With r2SCAN+rVV10, we obtain for KGe2Cl6 in C2/m a width of the hyperbolic frequency range of 2.34 eV and an average imaginary part of the interband relative permittivity (800–2500 nm) of 0.00.
Calculations on Cu6GeSi in P4/mmm with r²SCAN yield a width of the hyperbolic frequency range of 0.00 eV and an average imaginary part of the interband relative permittivity (800–2500 nm) of 25.
Calculations on Ba2RhZn3 in Fmmm with r²SCAN yield a width of the hyperbolic frequency range of 0.00 eV and an average imaginary part of the interband relative permittivity (800–2500 nm) of 28.
With r²SCAN, we obtain for Mg14AlBi in Amm2 a width of the hyperbolic frequency range of 0.00 eV and an average imaginary part of the interband relative permittivity (800–2500 nm) of 85.
Calculations on TiMnGe in P-62m with r²SCAN yield a width of the hyperbolic frequency range of 0.00 eV and an average imaginary part of the interband relative permittivity (800–2500 nm) of 28.
Calculations on Ti6ZnIn in P4/mmm with r²SCAN yield a width of the hyperbolic frequency range of 0.00 eV and an average imaginary part of the interband relative permittivity (800–2500 nm) of 45.
With r²SCAN, we obtain for La3Pd4Ge2Si2 in Immm a width of the hyperbolic frequency range of 0.00 eV and an average imaginary part of the interband relative permittivity (800–2500 nm) of 33.
With r²SCAN, we obtain for BaAuZnGa2 in I-4m2 a width of the hyperbolic frequency range of 0.00 eV and an average imaginary part of the interband relative permittivity (800–2500 nm) of 29.
Calculations on NiRh4Zn5 in P4/mmm with r²SCAN yield a width of the hyperbolic frequency range of 0.00 eV and an average imaginary part of the interband relative permittivity (800–2500 nm) of 23.
Calculations on V2CoRh in P4/mmm with r²SCAN yield a width of the hyperbolic frequency range of 0.00 eV and an average imaginary part of the interband relative permittivity (800–2500 nm) of 41.
Calculations on Sc4AlSnN2 in P-6m2 with r²SCAN yield a width of the hyperbolic frequency range of 0.00 eV and an average imaginary part of the interband relative permittivity (800–2500 nm) of 28.
With r²SCAN, we obtain for Ca3Au4Ge2 in C2/m a width of the hyperbolic frequency range of 0.00 eV and an average imaginary part of the interband relative permittivity (800–2500 nm) of 30.
With r²SCAN, we obtain for CaAuZnGa2 in Imm2 a width of the hyperbolic frequency range of 0.00 eV and an average imaginary part of the interband relative permittivity (800–2500 nm) of 21.
Calculations on In3Se4 in R-3m with r2SCAN+rVV10 yield a width of the hyperbolic frequency range of 0.81 eV and an average imaginary part of the interband relative permittivity (800–2500 nm) of 5.5.
Calculations on Ni9CuGe2 in P4/mmm with r²SCAN yield a width of the hyperbolic frequency range of 0.00 eV and an average imaginary part of the interband relative permittivity (800–2500 nm) of 65.
Calculations on V2W4Mo3 in P-3m1 with r²SCAN yield a width of the hyperbolic frequency range of 0.00 eV and an average imaginary part of the interband relative permittivity (800–2500 nm) of 38.